Calculated properties

Formula & Space group & Functional & Result \\
\hline
cubic CdPt$_7$ & #225 & PBEsol & unit cell volume 490.8 Å³; number of atoms in the cell 32; volume per atom 15.34 Å³ \\
tetragonal InSb$_2$O$_4$Br & #123 & HSE06 & unit-cell volume (Z = 1) 125.4 Å³ \\
tetragonal W$_2$CuGa$_2$Al$_3$ & #115 & revTPSS & unit cell volume (Z = 1) 113.8 Å³ \\
Zr2Cu2Be15 & R-3m & r²SCAN & unit cell volume (hexagonal axes, Z = 3) 558.6 Å³; volume per atom 9.800 Å³ \\
TlCaTiCl6 & C2/c & r²SCAN+U+rVV10 & conventional cell volume (36 atoms) 1052 Å³ \\
TaWSi & P-62m & r²SCAN-L & cell volume (9 atoms) 138.3 Å³; volume per atom 15.37 Å³ \\
monoclinic C$_6$F$_4$I$_2$ & #14 & rVV10 & unit cell volume 412.7 Å³; number of formula units Z 2; volume per atom 17.20 Å³ \\
Al4Se3S & P3m1 & PBE+D3(BJ) & cell volume 190.1 Å³; number of formula units Z 1 \\
orthorhombic CaGa & #62 & r²SCAN & cell volume 210.3 Å³; number of formula units Z 4 \\
orthorhombic CaSc$_4$O$_6$ & #63 & r²SCAN & unit-cell volume 510.0 Å³; number of atoms in the cell 44 \\
cubic CuNb & #221 & r²SCAN & volume of the unit cell (Z = 1) 30.05 Å³ \\
triclinic Ag$_2$CdGeTeS$_3$ & #1 & r²SCAN & unit cell volume 200.2 Å³; number of atoms in the cell 8 \\